| crystal | symmetry | case | method | remark | result |
|---|---|---|---|---|---|
| Ti4P3 on β-Ga2O3(001) | - | - | r2SCAN with HSE06 band edges | this method failed its lab check | n-type Schottky barrier height -0.05 eV; p-type Schottky barrier height 4.24 eV |
| Ge3Si2C | I-4m2 | neutral V_Ge defect (next to 4 Si), 54-atom supercell | r2SCAN | - | near-Fermi-level density of states (DOS, window half-width ≈ 0.4 eV) 0.100 states/eV per atom |